First-principles data

At the PET-OMAD-S (machine-learned potential) level, MgInAlSeS3 in P1 shows a cell volume of 169.7 Å³ and a number of formula units Z of 1.

At the r2SCAN+D3(BJ) level, silicon phosphide in R-3m shows a cell volume (hexagonal axes, Z = 6) of 242.2 Å³ and a volume per atom of 20.18 Å³.

According to DFT (PBEsol), Ga2InP2As in Imm2 has a cell volume of 270.6 Å³, a number of formula units Z of 2 and a volume per atom of 22.55 Å³.

According to r2SCAN meta-GGA, LaPtAl3 in I4mm has a cell volume of 204.1 Å³ and a number of formula units Z of 2.

According to DFT (PBE), RbCaInP2 in P-4m2 has a cell volume (Z = 1) of 174.3 Å³ and a volume per atom of 34.87 Å³.

According to DFT (PBEsol), BiSb in R3m has a cell volume (hexagonal axes, 6 atoms) of 193.2 Å³ and a volume per atom of 32.21 Å³.

At the PET-OMat-S (machine-learned potential) level, ZrCo3Si2 in P6/mmm shows a cell volume (Z = 1) of 77.25 Å³.

At the r2SCAN+rVV10 level, MoSbOF9 in P21/c shows a cell volume (48 atoms) of 678.2 Å³.

According to r2SCAN+rVV10, Ba24PbTh7S56 in Amm2 has a cell volume (176 atoms) of 4967 Å³.

At the r2SCAN meta-GGA level, ReMnGe2 in Pmn21 shows a cell volume of 123.7 Å³ and a number of atoms in the cell of 8.

At the r2SCAN meta-GGA level, EuBeSbO5 in C2/c shows a cell volume of 371.5 Å³, a number of formula units Z of 4 and a volume per atom of 11.61 Å³.

At the DFT (PBEsol) level, Zr6GaSi in Pm-3 shows a cell volume (Z = 1) of 158.0 Å³.

According to DFT (PBEsol), Lu3RhO in R-3c has a cell volume (hexagonal axes) of 548.4 Å³, a number of atoms in the cell of 30 and a volume per atom of 18.28 Å³.

At the DFT-LDA level, SnPbSi2Ge4 in Pm shows a cell volume (Z = 1) of 201.0 Å³.

At the MACE-MPA-0 (machine-learned potential) level, TiSi3VC5 in P3m1 shows a cell volume of 112.3 Å³ and a number of formula units Z of 1.

At the HSE06 hybrid DFT level, zinc-blende CdS in F-43m shows a cell volume of 203.9 Å³, a number of formula units Z of 4 and a volume per atom of 25.49 Å³.

At the r2SCAN meta-GGA level, Cs2HfBr5I in I4mm shows a cell volume of 691.0 Å³ and a number of formula units Z of 2.

According to r2SCAN meta-GGA, Mg2Ga2O5 in C2 has a cell volume of 1430 Å³ and a number of atoms in the cell of 144.

At the SevenNet-0 (machine-learned potential) level, Sc3TiCo16Au4 in P-43m shows a cell volume of 321.0 Å³ and a number of formula units Z of 1.

At the r2SCAN meta-GGA level, D023 HfAl3 in I4/mmm shows a cell volume (16 atoms) of 269.2 Å³.

According to r2SCAN meta-GGA, HfNbSb in Pmmn has a cell volume of 123.4 Å³ and a number of formula units Z of 2.

According to DFT (PBEsol), TiRuP in P-62m has a cell volume (9 atoms) of 120.9 Å³.

At the r2SCAN meta-GGA level, SmRh2Ge2 in I4/mmm shows a cell volume (Z = 2) of 177.5 Å³.

At the DFT (PBEsol) level, PtPdSi2 in Pmn21 shows a cell volume of 117.7 Å³, a number of atoms in the cell of 8 and a volume per atom of 14.72 Å³.